- Li4Ca3Mn2N6 (C2/m): r2SCAN antiferromagnetic ordering temperature 74 K, mean-field ordering temperature 411 K, paramagnetic Curie temperature θp 259 K
- CoAlF5 (C2/m): r2SCAN+U antiferromagnetic ordering temperature 3.8 K, mean-field ordering temperature 12 K, paramagnetic Curie temperature θp -12 K, bandwidth of the spin-wave dispersion 2.0 meV, maximum magnon velocity v_max 1.1 km s⁻¹, lowest magnon velocity 0.24 km s⁻¹
- V3Al (P4/mmm): r2SCAN (remark: The state that began with all its spins parallel has lost its moments, and lies 89 meV per spin above this order in r2SCAN, which is far less than parallel spins do in the model. So its spins don't follow the model, and none of these values can be relied on) antiferromagnetic ordering temperature 1190 K, mean-field ordering temperature 1670 K, bandwidth of the spin-wave dispersion 961 meV, maximum magnon velocity v_max 240 km s⁻¹, lowest magnon velocity 140 km s⁻¹
- C6H12MnN8O4 (P-1): r2SCAN+rVV10 antiferromagnetic ordering temperature 17 K, mean-field ordering temperature 85 K, paramagnetic Curie temperature θp -86 K, bandwidth of the spin-wave dispersion 8.8 meV
- Gd2ZrO5 (Cmcm): r2SCAN antiferromagnetic ordering temperature 3.9 K, mean-field ordering temperature 12 K, paramagnetic Curie temperature θp -16 K
- MgRu2O6 (P42/mnm): r2SCAN antiferromagnetic ordering temperature 576 K, mean-field ordering temperature 921 K, paramagnetic Curie temperature θp -1020 K, bandwidth of the spin-wave dispersion 219 meV, maximum magnon velocity v_max 87 km s⁻¹, lowest magnon velocity 53 km s⁻¹
- SrCaMnTiO6 (Pma2): r2SCAN+U antiferromagnetic ordering temperature 42 K, mean-field ordering temperature 91 K, paramagnetic Curie temperature θp -111 K, bandwidth of the spin-wave dispersion 16 meV, maximum magnon velocity v_max 6.6 km s⁻¹, lowest magnon velocity 1.6 km s⁻¹
- SrCa2MnBr8 (P2/m): r2SCAN+U+rVV10 antiferromagnetic ordering temperature 0.93 K, mean-field ordering temperature 1.4 K, paramagnetic Curie temperature θp -1.6 K, bandwidth of the spin-wave dispersion 0.16 meV
- MnInCl2F (P4/mmm): r2SCAN+U antiferromagnetic ordering temperature 90 K, mean-field ordering temperature 131 K, paramagnetic Curie temperature θp -150 K, bandwidth of the spin-wave dispersion 14 meV, maximum magnon velocity v_max 6.7 km s⁻¹, lowest magnon velocity 3.8 km s⁻¹
- BiCoO(AsO4) (P-1): r2SCAN+U antiferromagnetic ordering temperature 11 K, mean-field ordering temperature 17 K, paramagnetic Curie temperature θp -16 K, bandwidth of the spin-wave dispersion 3.1 meV, maximum magnon velocity v_max 2.0 km s⁻¹, lowest magnon velocity 0.50 km s⁻¹
- Li2SrOs2O7 (I4/mmm): r2SCAN antiferromagnetic ordering temperature 581 K